We ran r2SCAN+D3(BJ)-ATM on tetragonal K2AlTlTe4 in I-42m and found that its unit cell volume is 535.0 Å³ and its number of atoms in the cell is 16.
We ran DFT (r2SCAN) on tetragonal Mg2B25 in P-4n2 and found that its unit cell volume (Z = 2) is 414.7 Å³.